Calculated properties

Task: estimate the r²SCAN result for BaPd2Ge2 (I4/mmm).
Answer: Ba 5d contribution to N(E_F) in states per eV per Ba atom 0.51, Pd 4d contribution to N(E_F) in states per eV per Pd atom 0.34, Ge 4s contribution to N(E_F) in states per eV per Ge atom 0.055 and Ge 4p contribution to N(E_F) in states per eV per Ge atom 0.61

Task: estimate the GW (G0W0@r²SCAN) result for Sr2FeSbO6 (I4/m).
Answer: calculated smallest direct gap 3.07 eV, bandgap calculated with spin–orbit coupling (SOC) 3.08 eV, QP weight at the VBM 0.73 and renormalisation factor Z at the conduction-band minimum 0.65

Q: What does r²SCAN+U+rVV10 give for Cs3WCl7 (P4/mbm)?
A: The electron band mass is 3.60 mₑ.

Task: estimate the r²SCAN result for BaZr(BO3)2 (R-3c).
Answer: formation energy per atom -3.18 eV per atom

Task: estimate the r²SCAN+rVV10 result for ordered Cs0.5Rb2K0.5Sb (P-6m2).
Answer: average Bader volume per Cs atom 44.6 Å^3, average Bader volume per Rb atom 35.8 Å^3, average Bader volume per K atom 29.2 Å^3 and average Bader volume per Sb atom 79.6 Å^3

Q: What does r²SCAN give for TiPdAuIn (F-43m)?
A: The ε_2 at 0.5 eV excluding the intraband (Drude) term is 24, the ε_2 at 0.75 eV excluding the intraband (Drude) term is 39, the ε_2 at 1 eV excluding the intraband (Drude) term is 34, the ε_2 at 1.25 eV excluding the intraband (Drude) term is 17, the ε_2 at 1.5 eV excluding the intraband (Drude) term is 13 and the ε_2 at 2 eV excluding the intraband (Drude) term is 12.

Task: estimate the r²SCAN result for ErPdZn(0001) (P-62m) (top layer Er3Pd, then Pd2Zn3 and, on the other side, top layer Pd2Zn3, then Er3Pd).
Answer: average surface energy 1.34 J m-2 and mean tensile surface stress τ (in-plane average) 0.6 N/m

Task: estimate the HSE06 result for CsMn4O8 (C2/m).
Answer: calculated smallest direct gap 2.47 eV

Task: estimate the r²SCAN result for AcPuPO2 (Cmcm).
Answer: density-of-states mass of conduction electrons 1.8 mₑ, conduction band effective density of states N_c at 300 K 5.9e+19 cm^-3, separation between the lowest conduction band and the next one of the same spin 0.12 eV, hole mass 0.37 mₑ, m*_DOS,h 0.77 mₑ and valence band effective density of states N_v at 300 K 1.7e+19 cm^-3

Q: What does r²SCAN+rVV10 give for C11H11N3O2 (P-1)?
A: The N 2p orbital occupancy per atom is 2.8 and the barycentre of the filled part of the N 2p band referenced to the valence band edge E_v is -5.74 eV.

Q: What does r²SCAN + spin-orbit coupling give for p-type transport in ordered SiTe0.5Se1.5 (Cm)?
A: The peak relaxation-time-normalized power factor at 300 K is 11 ×10¹⁰ W/(m K² s), the peak relaxation-time-normalized power factor at 600 K is 23 ×10¹⁰ W/(m K² s) and the peak relaxation-time-normalized power factor at 900 K is 27 ×10¹⁰ W/(m K² s).

Task: estimate the r²SCAN result for Y2Pt9Zn (P4/mmm).
Answer: Y 4d contribution to N(E_F) in states per eV per Y atom 0.25, Pt 5d contribution to N(E_F) in states per eV per Pt atom 0.79 and Zn 3d contribution to N(E_F) in states per eV per Zn atom 0.010

Task: estimate the Stillinger-Weber (force field) result for ordered Hg0.25Zn0.75Se0.5Te0.5 (R3m) (-1% uniaxial deformation along [1-100]).
Answer: lowest optical-branch frequency at the BZ center (negative for an imaginary mode) 37.17 1/cm

Q: What does r²SCAN give for WSi (P213)?
A: The ε′(633 nm) is 3.2 and the ε_2 at 633 nm is 10.

Q: What does r²SCAN+U give for FeAuF6 (R-3)?
A: The Fe c-axis RMS displacement at 298 K is 0.079 Å, the √⟨u_⊥c²⟩ of Fe at 298 K is 0.084 Å, the Au c-axis RMS displacement at 298 K is 0.076 Å, the √⟨u_⊥c²⟩ of Au at 298 K is 0.081 Å, the F c-axis RMS displacement at 298 K is 0.124 Å and the √⟨u_⊥c²⟩ of F at 298 K is 0.117 Å.

Task: estimate the r²SCAN with HSE06 band edges result for interstitial Li in RhF3 (R-3c) (remark: further charges may be stable).
Answer: unpaired-electron count n_unp at a net charge of +1 0.00 and unpaired-electron count n_unp at a net charge of 0 1

Q: What does r²SCAN give for Ba2RhPdIn4 (Amm2)?
A: The density of states at the Fermi energy is 0.45 per eV per atom.

Task: estimate the r²SCAN result for pyrite-type PdAs2.
Answer: bare conduction-electron plasma energy E_p 2.04 eV, lowest bulk plasmon energy 20.06 eV, solar absorptance of an opaque sample 42 %, visible transmittance T_vis at a film thickness of 10 nm 13 % and absorptive part ε_2 of the interband dielectric function averaged from 800 to 2500 nm 29

Task: estimate the r²SCAN result for Y2Fe2Si2C (C2/m).
Answer: zz component of the Y electric-field-gradient tensor in its principal axis system -1.22 ×10²¹ V/m², EFG asymmetry parameter η at the Y site 0.47, zz component of the Fe electric-field-gradient tensor in its principal axis system -2.77 ×10²¹ V/m², EFG asymmetry parameter η at the Fe site 0.53, zz component of the Si electric-field-gradient tensor in its principal axis system 3.92 ×10²¹ V/m² and EFG asymmetry parameter η at the Si site 0.69

Q: What does r²SCAN give for Sr3Pd4Sn4 (C2/m)?
A: The bare conduction-electron plasma energy E_p is 3.80 eV, the smallest principal value of unscreened ħω_p is 2.45 eV, the lowest bulk plasmon energy is 11.39 eV, the negative of the ratio of the real to the imaginary part of the permittivity at 633 nm is 0.69 and the solar absorptance of an opaque sample is 41 %.

Task: estimate the r²SCAN + spin-orbit coupling result for p-type transport in NdN (Fm-3m) (remark: The undoped crystal's own electrons and holes change the coefficient by 10 μV/K or more up to 10¹⁹ per cm³ at 300 K, up to 10²⁰ at 600 K and up to 10²⁰ at 900 K, and the second set's often at heavier doping and lower temperature too. Those values, of which some even have their sign reversed, hang on the gap, and on giving electrons and holes the same relaxation time. r2SCAN usually makes a gap too narrow. In the DFT code and without spin-orbit coupling, HSE06 gives these bands a gap of 0.58 eV).
Answer: 300 K Seebeck coefficient when doped to 1e+18 carriers per cubic centimeter -37 μV K⁻¹, 300 K Seebeck coefficient when doped to 1e+19 carriers per cubic centimeter 257 μV K⁻¹, 300 K Seebeck coefficient when doped to 1e+20 carriers per cubic centimeter 162 μV K⁻¹ and 300 K Seebeck coefficient when doped to 1e+21 carriers per cubic centimeter 72 μV K⁻¹

Task: estimate the r²SCAN result for Au5Bi (Cmmm).
Answer: Fermi-level DOS including spin-orbit effects 0.35 per eV per atom

Task: estimate the r²SCAN+U result for Ba2NiTeO6 (Fm-3m).
Answer: convex hull distance ΔE_hull 6 meV atom⁻¹, theoretical density 6.91 g/cc and DFT+SOC formation energy -2.190 eV per atom

Q: What does Boltzmann equation in PET-MAD, on a structure that the potential relaxed and DFT didn't give for Mg2PtTiO6 (R3) (temperature: 300)?
A: The directionally averaged lattice contribution to the thermal conductivity at 300 K (MLFF + BTE) is 9.55 W/(m K), the highest principal lattice thermal conductivity at 300 K from the Peierls–Boltzmann equation with a machine-learned force field is 9.87 W/(m K), the lattice thermal conductivity along the least conductive direction at 300 K (BTE, machine-learned potential) is 8.91 W/(m K), the ratio of maximum to minimum directional lattice thermal conductivity at 300 K from the Boltzmann transport equation with a machine learning interatomic potential is 1.11, the orientation-averaged phonon thermal conductivity at 300 K excluding phonon-isotope scattering (BTE with MLIP force constants) is 9.61 W/(m K) and the phonon ⟨Γ/ω⟩ at 300 K (MLIP, BTE) is 1.58 %.